Simulation summary

Task: estimate the DFT (PBEsol) result for Co₂TaMg (space group Fm3̄m, cubic) (remark: other calculations of this phase find no net moment).
Answer: total magnetic moment 0.93 μB per formula unit

Q: What does r2SCAN+D4 give for CuBr (space group P6222)?
A: The net moment is 0.00 μB/formula unit.

Task: estimate the r2SCAN meta-GGA result for Na4PtOS2 (space group Pbam).
Answer: total spin moment per formula unit 0.00 μB

Q: What does r2SCAN+rVV10 give for Bi₂Tl₂CsBr₉ (space group P3̄m1, trigonal)?
A: The magnetic moment per formula unit is 0.00 μB.

Q: What does r2SCAN meta-GGA give for PdMo₃ (space group Pm3̄n, cubic)?
A: The total spin moment is 0.00 μB per formula unit.

Q: What does r2SCAN meta-GGA give for CuAcTeO₆ (space group P312, trigonal) (remark: other calculations of this phase find no net moment)?
A: The net moment per formula unit is 2.00 μB.

Q: What does r2SCAN meta-GGA give for ZnNi₁₄Si (space group I4/mmm, tetragonal)?
A: The total spin moment per formula unit is 7.99 μB.

Q: What does r2SCAN+rVV10 give for CeLaBr₄ (space group P2/m, monoclinic)?
A: The total spin moment is 1.85 μB/formula unit.

Q: What does r2SCAN meta-GGA give for ScBeON (space group P3m1, trigonal)?
A: The net magnetic moment is 0.00 μB/formula unit.

Task: estimate the HSE06 hybrid DFT result for AgTeO₃ (space group P2₁/m, monoclinic).
Answer: magnetic moment 0.00 μB per formula unit

Q: What does HISS give for TbSeO₃Cl (space group Pnma, orthorhombic) (remark: other calculations of this phase find no net moment)?
A: The net magnetic moment is 6.0 μB per formula unit.

Task: estimate the DFT (PBEsol) result for Pd₃Ir₃Fe (space group Cm, monoclinic) (remark: not the ground state).
Answer: magnetic moment 3.35 μB per formula unit